Computed values

We ran rMS-RPBEl on half-Heusler CoMnTe and found that its volume of the conventional unit cell is 197.6 Å³ and its number of atoms in the cell is 12.